Calculated properties

Calculations on BaP10 (space group Cmc21) with GW (G0W0 from r²SCAN) yield a calculated E_gap of 2.05 eV. Calculations on RuCr4V5 (space group P4/mmm) with r²SCAN (remark: metallic, and in good metals electrons carry most of the heat) yield a B/G ratio of 1.96, a longitudinal sound velocity v_L of 5.92 km s⁻¹, a transverse speed of sound of 3.26 km s⁻¹, a mean acoustic wave velocity of 3.64 km s⁻¹, a Debye temperature of 463 K and a κ_ph,min of 1.3 W/(m·K). Calculations on hexagonal Ru (0001) on a cubic RuSi (110) substrate with r²SCAN+rVV10 (remark: this method failed a lab check: work of separation) yield an interface separation energy of 4.41 J m-2. Calculations on amorphous Hf0.44Si0.35Al0.21O1.9 with r²SCAN+rVV10 (remark: a learned potential made the glass; this method failed its lab check; its conductivities tend to be low) yield a thermal conductivity (Allen-Feldman, 100 K) of 0.331 W/(m·K), a thermal conductivity (Allen-Feldman, 150 K) of 0.462 W/(m·K), a thermal conductivity (Allen-Feldman, 200 K) of 0.562 W/(m·K), a thermal conductivity (Allen-Feldman, 250 K) of 0.638 W/(m·K), a thermal conductivity (Allen-Feldman, 400 K) of 0.771 W/(m·K) and a thermal conductivity (Allen-Feldman, 500 K) of 0.817 W/(m·K).